Simulation summary

With r²SCAN, we obtain for Cl on C's site next to interstitial C in 4H-SiC (P63mc) (remark: Cl_C–C_i(+1) has rearranged away from the named sites) a pair binding energy for Cl_C (q = +1) + C_i (q = 0) → (Cl_C–C_i) (q = +1) (> 0 is attractive) of 3.89 eV.

Calculations on Mg6Pd16Si7 (Fm-3m) with r²SCAN yield a reflectivity (450 nm) of 48 %, a reflectivity (550 nm) of 61 %, a reflectivity (633 nm) of 65 % and a reflectivity (650 nm) of 66 %.

Calculations on AgAlSeTe (I212121) with PET-OMat-S (machine-learned potential) yield a Hill-averaged shear modulus G_H of 16.49 GPa, a polycrystalline Young's modulus (Hill) of 44.02 GPa, a Poisson's ratio from the Hill-averaged bulk and shear moduli of 0.335, a v_L (polycrystal) of 3.642 km s⁻¹, a transverse wave speed c_T in a polycrystalline solid of 1.816 km s⁻¹ and a θ_D^el of 199.0 K.

With r2SCAN+U, we obtain for Sr2Y2Cu2O7 (Ima2, no. 46) a Cu quadrupolar coupling constant C_Q (absolute value) of 54.6 MHz and a highest ν_NQR(Cu) of 27.3 MHz.

Calculations on N on Se's site in rhombohedral Bi2Se3 (R-3m) (site 6c at 0 0 0.21, in the growth that favours it most) with r2SCAN+rVV10 with HSE06 band edges (remark: further charges may be stable) yield a formation energy in the +3 charge state with the Fermi level at the valence band maximum of 3.29 eV, a formation energy in the +2 charge state with the Fermi level at the valence band maximum of 3.97 eV, a formation energy in the +1 charge state with the Fermi level at the valence band maximum of 4.07 eV and a formation energy in the -1 charge state with the Fermi level at the valence band maximum of 3.44 eV.

Calculations on Pd4CuGaAs (P4/mmm, no. 123) with r²SCAN (remark: metallic, and in good metals electrons carry most of the heat) yield a PBEsol Wiedemann-Franz electronic thermal conductivity κ_el at room temperature of 44 W m⁻¹ K⁻¹, a bulk-to-shear modulus ratio of 3.93, a longitudinal sound velocity v_L of 4.61 km s⁻¹, a sound velocity v_T (shear mode) of 2.01 km s⁻¹, a mean sound speed of 2.27 km s⁻¹, a characteristic Debye temperature Θ of 274 K and a minimum lattice thermal conductivity κ_min of 0.79 W m⁻¹ K⁻¹.

With r2SCAN+rVV10, we obtain for a (100)-oriented Mg2Sn2AsP3 surface (C2, no. 5) (terminated by half a layer of P over MgSn, from the bulk band edges) a surface electron affinity (EA) of 4.02 eV.

Calculations on C10H14N2O4 (P-1) with r2SCAN+rVV10 yield an electron effective mass of 2.10 m_e.

Calculations on a neutral missing O atom (site 3 of 5) in Lu2GeSiO7 (Cm, no. 8) (33-atom cell) with r²SCAN yield an average displacement of first-nearest-neighbor atoms away from the defect site of -0.323 angstrom and a maximum host-atom displacement of 0.459 angstrom.

With r²SCAN, we obtain for La3Co3Al (Cmcm) a 5d-projected electron count per La site in the occupied bands of 2.4, a centroid of the occupied La 5d PDOS (E_F = 0) of -1.85 eV, a 4f-projected electron count per La site in the occupied bands of 0.2, a centroid of the occupied La 4f PDOS (E_F = 0) of -1.34 eV, a 3d-projected electron count per Co site in the occupied bands of 7.8 and a centroid of the occupied Co 3d PDOS (E_F = 0) of -2.11 eV.

Calculations on CsCuMgTe2 (I-4m2, no. 119) with r²SCAN yield a shear elastic modulus of 14 GPa and a Young's modulus of elasticity of 36 GPa.

With r2SCAN+U, we obtain for MgFeScO4 (Imma, no. 74) a calculated minimum direct band gap of 3.15 eV.

With HSE06, we obtain for Al on Si's site in AgCuZnSiTe4 (I-4) a (0/-1) charge transition level above the VBM of 0.04 eV and a (0/-1) charge transition level below the CBM of 0.94 eV.

With r²SCAN, we obtain for SrPdZnGe2 (I-4m2, no. 119) a Pd quadrupolar coupling constant C_Q (absolute value) of 1.06 MHz, a highest ν_NQR(Pd) of 0.318 MHz, a zz component of the Zn electric-field-gradient tensor in its principal axis system of -0.78 ×10²¹ V/m², an EFG asymmetry (Zn) of 0.00, a Zn quadrupolar coupling constant C_Q (absolute value) of 2.29 MHz and a highest ν_NQR(Zn) of 0.686 MHz.

With r²SCAN, we obtain for silicon dioxide (I-42d, no. 122) a formation energy from the elements of -3.02 eV per atom. In the lab, SiO2 (low quartz (α-quartz), P3121) shows a formation enthalpy of -910.9 kJ/mol (298 K).

Calculations on Co2AuGe4 (R-3m, no. 166) with r²SCAN yield a shear elastic modulus of 46.9 GPa, a Young's modulus of elasticity of 126 GPa, a negative ratio of transverse to axial strain of 0.34, a ρ of 9.35 g/cc, a hydrostatic bulk modulus of 134 GPa and an A^U of 0.65.

Calculations on strontium metaniobate (P-31m, no. 162) (-2.4% biaxial strain in the (0001) plane) with HSE06+BSE yield an electron–hole binding energy of the lowest direct excitonic state of 0.953 eV, an energy of the lowest optically active exciton of 4.517 eV and a refractive index at 589 nm including excitonic effects of 2.187.

With r²SCAN, we obtain for Sr2Pd4P3 (I-4m2, no. 119) a volume-normalised absorption cross-section of a small spherical particle in water over 400–700 nm of 21 μm²/μm³ and a volume-normalised absorption cross-section of a small spherical particle in water over 700–1350 nm of 8.1 μm²/μm³.

With r²SCAN, we obtain for Na2CuP (Cmcm, no. 63) a ΔE_hull of 0.0 meV/atom, a cohesive energy of 2.83 eV per atom and a ρ of 3.01 g/cc.

With r2SCAN+rVV10, we obtain for CsLiSnBr6 (P312, no. 149) a zz component of the Cs electric-field-gradient tensor in its principal axis system of -6.65 ×10²¹ V/m², an EFG asymmetry (Cs) of 0.00, a Cs quadrupolar coupling constant C_Q (absolute value) of 0.551 MHz, a highest ν_NQR(Cs) of 0.118 MHz, a zz component of the Li electric-field-gradient tensor in its principal axis system of 0.007 ×10²¹ V/m² and an EFG asymmetry (Li) of 0.00.

With r2SCAN+rVV10, we obtain for Pnma PtSi(100) on P63mc AlN(10-10) (remark: this method failed a lab check: work of separation) an interface separation energy of 2.20 J/m^2.

With HSE06, we obtain for Sr2Pt3Sn (R-3m, no. 166) (on the lattice of Sr2Rh3Sn) a calculated E_gap of 0.00 eV.

Calculations on MgCoF4 (I-42m, no. 121) with r2SCAN+U yield an in-plane (ab) electron effective mass of 29 m_e.

With r²SCAN, we obtain for VW4Mo3 (Immm) a CIE L* of 80, a CIELAB a* of 3, a colour coordinate b* of 1 and a chroma in the CIE L*a*b* colour space of 3.

Calculations on a (001)-oriented MgFeCrO4 surface (Imma, no. 74) (terminated by half a layer of Mg over Cr2O4, from the bulk band edges) with r2SCAN+U yield a valence band maximum below the vacuum level of 4.99 eV.

Calculations on Hf2FeZn3 (R-3m) with PBEsol yield a magnetization M of 0.00 Bohr magnetons per atom.

With r²SCAN, we obtain for Hf3Zn (Pm-3m) a volume-normalised absorption cross-section of a small spherical particle in water over 400–700 nm of 16 μm²/μm³ and a volume-normalised absorption cross-section of a small spherical particle in water over 700–1350 nm of 3.7 μm²/μm³.

With r²SCAN, we obtain for PdPbF6 (R-3, no. 148) (-2% biaxial strain in the (0001) plane) a lowest optical phonon frequency at Γ (imaginary shown as negative) of 85.53 cm^-1, a mean clamped-ion dielectric constant of 3.557 and a mean long-wavelength refractive index of 1.886.

Calculations on Na2Yb2B2TeO10 (P21/c, no. 14) with HSE06 yield a calculated E_gap of 4.85 eV.

With r²SCAN, we obtain for Sc2MgIn (Pmmm, no. 47) a zz component of the Sc electric-field-gradient tensor in its principal axis system of 0.91 ×10²¹ V/m², an EFG asymmetry (Sc) of 0.18, a Sc quadrupolar coupling constant C_Q (absolute value) of 4.85 MHz, a highest ν_NQR(Sc) of 1.03 MHz, a zz component of the Mg electric-field-gradient tensor in its principal axis system of 0.73 ×10²¹ V/m² and an EFG asymmetry (Mg) of 0.47.

Calculations on LaPd4Ag (F-43m, no. 216) with r²SCAN yield a formation energy from the elements of -0.56 eV per atom.

With r²SCAN, we obtain for Ca3Y2Sb4 (C2221, no. 20) a formation energy from the elements of -1.29 eV per atom.